Computed values

crystal & space group & functional & calculated band gap [eV] \\
\hline
ClO2RbSe & P2_1/m, monoclinic & HSE & 3.09 \\